| formula | symmetry | case | theory | remark | result |
|---|---|---|---|---|---|
| 4H-SiC | P6_3mc | (B_Si–H_i) defect complex | r2SCAN meta-GGA | - | acceptor ionization energy (0/-) 2.65 eV |
| Os1 Y3 | Pnma | - | r2SCAN meta-GGA | - | E_f -0.24 eV/atom |
| La1 Si1 Tc1 | P4/nmm | - | r2SCAN meta-GGA | - | absorptive part ε2 of the interband dielectric function averaged from 800 to 2500 nm 35 |
| (100) Ba1 F2 Fe2 O7 P2 surface | Pmmn | a half-occupied layer of Fe termination above 2 O, from the bulk band edges | r2SCAN+U | - | surface ionization energy 5.32 eV |
| Cd2 F9 K3 Zn1 | P-3m1 | - | r2SCAN shifted to the HSE06 gap | - | threshold energy for direct absorption of 1 per micrometer 7.35 eV; theoretical onset–gap separation (E_onset − E_gap) 1.94 eV; threshold energy for direct absorption of 10 per micrometer 7.61 eV; direct optical absorption coefficient α at λ = 589 nm 0.00 per μm; ideal solar cell efficiency η (thickness L = 0.5 μm, direct absorption) 0.0 % |
| cubic TiN(100)/tetragonal CuAlTe2(001) stack | - | - | r2SCAN+rVV10 with HSE06 band edges | this method failed a lab check: a barrier's change between two metals on one substrate | n-type Schottky barrier 1.08 eV; p-type Schottky barrier 1.03 eV |
| Ca2Lu2CSb2 | I4/mmm | - | HSE06 hybrid DFT | - | theoretical Eg (with SOC) 0.00 eV |
| KHf3N4 | P63mc | no spin | r2SCAN meta-GGA | - | average volume per atom 13.4 A^3/atom |
| (01-12) ordered Ga0.25Al1.75O3 surface | R-3 | a half-occupied layer of O termination above 4 O and 4 Al, from the bulk band edges | HSE06 hybrid DFT | - | surface ionization energy 9.54 eV |
| Ba1 Ni5 P3 | Cmcm | - | r2SCAN meta-GGA | - | number of 5p electrons per barium atom in filled states 6.0; mean energy of the filled barium 5p states measured from the Fermi level -13.15 eV; number of 3d electrons per nickel atom in filled states 8.9; mean energy of the filled nickel 3d states measured from the Fermi level -2.33 eV; number of 3p electrons per phosphorus atom in filled states 4.0; mean energy of the filled phosphorus 3p states measured from the Fermi level -4.83 eV |
| As5 Ca2 Pd3 | Ibam | - | r2SCAN meta-GGA | - | interband imaginary permittivity ε″ at 0.5 eV 72; interband imaginary permittivity ε″ at 0.75 eV 36; interband imaginary permittivity ε″ at 1 eV 31; interband imaginary permittivity ε″ at 1.25 eV 25; interband imaginary permittivity ε″ at 1.5 eV 25; interband imaginary permittivity ε″ at 2 eV 15 |
| Cu8 Ge1 Zn2 | C2/m | - | r2SCAN meta-GGA | - | E_f -0.04 eV/atom |
| Fr2Sr2BiSb | P4mm | - | r2SCAN+rVV10 shifted to the HSE06 gap | - | theoretical onset–gap separation (E_onset − E_gap) 0.47 eV; threshold energy for direct absorption of 10 per micrometer 2.14 eV; direct optical absorption coefficient α at λ = 589 nm 8.0 per μm; ideal solar cell efficiency η (thickness L = 0.5 μm, direct absorption) 20.1 % |
| (101) Ir4 Ti4 Zr5 surface | I4/m | 4.0-Å-thick slab | r2SCAN meta-GGA | - | mean nearest-neighbour distance 2.554 Å; film thickness (nucleus to nucleus) 3.131 Å; separation of the closest pair of atoms 2.354 Å |
| NbO/c-BN(001) | - | - | r2SCAN with HSE06 band edges | this method failed its lab check | n-type Schottky barrier 4.42 eV; p-type Schottky barrier 1.36 eV |
| H1 K2 S4 Sb1 Zn1 | P-1 | - | r2SCAN meta-GGA | - | C45 -0.4 GPa; C46 0.6 GPa; C56 -0.1 GPa |